First-principles data

Formula	Space group	Theory	Result
Cr4C3N	P-6m2, hexagonal	PBEsol	volume of the conventional unit cell (8 atoms) 63.68 Å³; volume per atom 7.960 Å³
Al2InNAs2	Cm, monoclinic	r²SCAN	volume of the conventional unit cell 232.0 Å³; number of formula units Z 2; volume per atom 19.34 Å³
AgIr3Sr2	R-3m, rhombohedral	PBEsol	volume of the conventional unit cell (hexagonal axes) 347.2 Å³; number of atoms in the cell 18; volume per atom 19.29 Å³
FeCo4SbO8	C2/m, monoclinic	PBE+U	volume of the conventional unit cell 320.9 Å³; number of atoms in the cell 28
LaPt4Hg	Cmmm	r²SCAN	volume of the conventional unit cell 236.3 Å³; number of formula units Z 2; volume per atom 19.69 Å³
C12H4I4O2S4	P-1, triclinic	r2SCAN+D3(BJ)	volume of the conventional unit cell 438.2 Å³; number of atoms in the cell 26
1T-MoS2	P-3m1	r2SCAN+D4	volume of the conventional unit cell 53.91 Å³; number of atoms in the cell 3
In4As2NSb	Pm, monoclinic	PET-MAD-S 1.6 (machine-learned potential)	volume of the conventional unit cell 207.5 Å³; number of atoms in the cell 8